DFT results

IrTaO4 [P-421m]; HSE06 hybrid DFT; computed least direct gap 2.74 eV; computed band gap with spin-orbit coupling 2.40 eV